Simulation summary

| compound | space group | theory | result |
|---|---|---|---|
| trigonal V4CN3 | P3m1 | optB88-vdW | conventional cell volume 88.09 Å³; number of atoms in the cell 8; volume per atom 11.01 Å³ |
| PtCoNi2B4 | Pm | PET-OMat-S (machine-learned potential) | conventional cell volume (Z = 1) 69.75 Å³ |
| rhombohedral Zn2Cu2Y3P5 | R-3m | r²SCAN | conventional cell volume (hexagonal axes, Z = 3) 668.9 Å³ |
| FeCoSi | P63/mmc | GGA-PBEsol | conventional cell volume (Z = 2) 63.86 Å³ |